monoclinic Mo5Ta (space group C2/m, monoclinic) / DFT (r2SCAN) / tantalum 5d density of states at the Fermi energy per eV per tantalum atom 0.35 / molybdenum 4d density of states at the Fermi energy per eV per molybdenum atom 0.41
monoclinic Pd4VZr2As4 (space group Pm, monoclinic) / DFT (r2SCAN) / zirconium 4d density of states at the Fermi energy per eV per zirconium atom 0.36 / vanadium 3d density of states at the Fermi energy per eV per vanadium atom 1.26 / palladium 4d density of states at the Fermi energy per eV per palladium atom 0.19 / arsenic 4s density of states at the Fermi energy per eV per arsenic atom 0.011 / arsenic 4p density of states at the Fermi energy per eV per arsenic atom 0.17
K3Cu2PdBr9 (space group P-3m1) / r²SCAN+U+rVV10 / copper 3d density of states at the Fermi energy per eV per copper atom 0.39 / palladium 4d density of states at the Fermi energy per eV per palladium atom 0.45 / bromine 4p density of states at the Fermi energy per eV per bromine atom 0.25
BiIn4SnSe8 (space group R3m) / r²SCAN+rVV10 / bismuth 6s density of states at the Fermi energy per eV per bismuth atom 0.001 / bismuth 6p density of states at the Fermi energy per eV per bismuth atom 0.020 / indium 5s density of states at the Fermi energy per eV per indium atom 0.21 / indium 5p density of states at the Fermi energy per eV per indium atom 0.089 / tin 5s density of states at the Fermi energy per eV per tin atom 0.017 / tin 5p density of states at the Fermi energy per eV per tin atom 0.15
tetragonal MnLa2Sb4 (space group P-4m2, tetragonal) / r²SCAN+rVV10 / lanthanum 5d density of states at the Fermi energy per eV per lanthanum atom 0.22 / lanthanum 4f density of states at the Fermi energy per eV per lanthanum atom 0.087 / manganese 3d density of states at the Fermi energy per eV per manganese atom 0.14 / antimony 5s density of states at the Fermi energy per eV per antimony atom 0.028 / antimony 5p density of states at the Fermi energy per eV per antimony atom 0.33
orthorhombic ordered Ta1.5Nb0.5Os (space group Cmmm, orthorhombic) / DFT (r2SCAN) / tantalum 5d density of states at the Fermi energy per eV per tantalum atom 0.25 / niobium 4d density of states at the Fermi energy per eV per niobium atom 0.36 / osmium 5d density of states at the Fermi energy per eV per osmium atom 0.17
orthorhombic Ga5Ir3Ca2 (space group Ibam, orthorhombic) / DFT (r2SCAN) / calcium 3d density of states at the Fermi energy per eV per calcium atom 0.33 / iridium 5d density of states at the Fermi energy per eV per iridium atom 0.54 / gallium 4s density of states at the Fermi energy per eV per gallium atom 0.041 / gallium 4p density of states at the Fermi energy per eV per gallium atom 0.42
trigonal MnSrSbO6 (space group P312, trigonal) / r²SCAN+U / strontium 4d density of states at the Fermi energy per eV per strontium atom 0.034 / manganese 3d density of states at the Fermi energy per eV per manganese atom 0.61 / antimony 5s density of states at the Fermi energy per eV per antimony atom 0.00 / antimony 5p density of states at the Fermi energy per eV per antimony atom 0.014 / oxygen 2p density of states at the Fermi energy per eV per oxygen atom 0.64
monoclinic Ce2CaK3O6 (space group C2/m, monoclinic) / r²SCAN+U / calcium 3d density of states at the Fermi energy per eV per calcium atom 0.013 / cerium 5d density of states at the Fermi energy per eV per cerium atom 0.008 / cerium 4f density of states at the Fermi energy per eV per cerium atom 3.91 / oxygen 2p density of states at the Fermi energy per eV per oxygen atom 0.006
Rh4Sn5 (space group Fmmm) / DFT (r2SCAN) / rhodium 4d density of states at the Fermi energy per eV per rhodium atom 0.35 / tin 5s density of states at the Fermi energy per eV per tin atom 0.043 / tin 5p density of states at the Fermi energy per eV per tin atom 0.25
MgCrN2 (space group Pna21) / DFT (r2SCAN) / chromium 3d density of states at the Fermi energy per eV per chromium atom 0.24 / nitrogen 2p density of states at the Fermi energy per eV per nitrogen atom 0.073
orthorhombic MnZrSi (space group Pnma, orthorhombic) / DFT (r2SCAN) / zirconium 4d density of states at the Fermi energy per eV per zirconium atom 0.33 / manganese 3d density of states at the Fermi energy per eV per manganese atom 0.29 / silicon 3p density of states at the Fermi energy per eV per silicon atom 0.053
monoclinic V2TlCl6 (space group C2/m, monoclinic) / r²SCAN+U+rVV10 / thallium 6s density of states at the Fermi energy per eV per thallium atom 0.014 / thallium 6p density of states at the Fermi energy per eV per thallium atom 0.036 / vanadium 3d density of states at the Fermi energy per eV per vanadium atom 1.37 / chlorine 3p density of states at the Fermi energy per eV per chlorine atom 0.084
orthorhombic Sn3CuCa (space group Cmmm, orthorhombic) / DFT (r2SCAN) / calcium 3d density of states at the Fermi energy per eV per calcium atom 0.33 / copper 3d density of states at the Fermi energy per eV per copper atom 0.087 / tin 5s density of states at the Fermi energy per eV per tin atom 0.053 / tin 5p density of states at the Fermi energy per eV per tin atom 0.28
tetragonal Pt2HfSr (space group P4/mmm, tetragonal) / DFT (r2SCAN) / strontium 4d density of states at the Fermi energy per eV per strontium atom 0.41 / hafnium 5d density of states at the Fermi energy per eV per hafnium atom 0.74 / platinum 5d density of states at the Fermi energy per eV per platinum atom 0.18
monoclinic Ga3Nb4Zr2C3 (space group C2/c, monoclinic) / DFT (r2SCAN) / zirconium 4d density of states at the Fermi energy per eV per zirconium atom 0.39 / niobium 4d density of states at the Fermi energy per eV per niobium atom 0.52 / gallium 4s density of states at the Fermi energy per eV per gallium atom 0.015 / gallium 4p density of states at the Fermi energy per eV per gallium atom 0.16 / carbon 2p density of states at the Fermi energy per eV per carbon atom 0.064
WNiB (space group Pnma) / DFT (r2SCAN) / tungsten 5d density of states at the Fermi energy per eV per tungsten atom 0.66 / nickel 3d density of states at the Fermi energy per eV per nickel atom 0.75 / boron 2p density of states at the Fermi energy per eV per boron atom 0.19
tetragonal PtZr2Mg (space group P4mm, tetragonal) / DFT (r2SCAN) / zirconium 4d density of states at the Fermi energy per eV per zirconium atom 0.54 / platinum 5d density of states at the Fermi energy per eV per platinum atom 0.15
rhombohedral Hf2MgC (space group R-3m, rhombohedral) / DFT (r2SCAN) / hafnium 5d density of states at the Fermi energy per eV per hafnium atom 0.61 / carbon 2p density of states at the Fermi energy per eV per carbon atom 0.12
hexagonal SnZr2N (space group P63/mmc, hexagonal) / DFT (r2SCAN) / zirconium 4d density of states at the Fermi energy per eV per zirconium atom 0.63 / tin 5s density of states at the Fermi energy per eV per tin atom 0.037 / tin 5p density of states at the Fermi energy per eV per tin atom 0.21 / nitrogen 2p density of states at the Fermi energy per eV per nitrogen atom 0.096
orthorhombic InAuAg2Sr (space group Imm2, orthorhombic) / DFT (r2SCAN) / strontium 4d density of states at the Fermi energy per eV per strontium atom 0.35 / silver 4d density of states at the Fermi energy per eV per silver atom 0.040 / gold 5d density of states at the Fermi energy per eV per gold atom 0.059 / indium 5s density of states at the Fermi energy per eV per indium atom 0.087 / indium 5p density of states at the Fermi energy per eV per indium atom 0.62
orthorhombic Zn11Zr3 (space group Immm, orthorhombic) / DFT (r2SCAN) / zirconium 4d density of states at the Fermi energy per eV per zirconium atom 1.43 / zinc 3d density of states at the Fermi energy per eV per zinc atom 0.015
tetragonal Co2ZrSc (space group P4/mmm, tetragonal) / DFT (r2SCAN) / scandium 3d density of states at the Fermi energy per eV per scandium atom 0.28 / zirconium 4d density of states at the Fermi energy per eV per zirconium atom 0.52 / cobalt 3d density of states at the Fermi energy per eV per cobalt atom 0.16
rhombohedral AgRh2Mg4 (space group R-3m, rhombohedral) / DFT (r2SCAN) / rhodium 4d density of states at the Fermi energy per eV per rhodium atom 0.33 / silver 4d density of states at the Fermi energy per eV per silver atom 0.043